{"formula": "Li2HfO3", "sg": "C2/m", "xc": "PBEsol", "unit cell volume (12 atoms) [Å³]": 126.7, "volume per atom [Å³]": 10.56}